First-principles data

When CsSmO2 (space group P63/mmc) (at 300 K) is calculated with r²SCAN, the median mean free path of heat-carrying phonons is 19 nm, the median group velocity of heat-carrying phonons is 2.4 km s⁻¹ and the median phonon lifetime (heat-carrying modes) is 8.6 ps.
We ran r²SCAN on tetragonal BaMg6Si2 (space group P4/mmm) and found that its shortest Si–Si bond length is 2.53 Å, its d_NN(Mg–Si) is 2.77 Å, its shortest Mg–Mg bond length is 3.19 Å and its d_NN(Ba–Si) is 3.47 Å.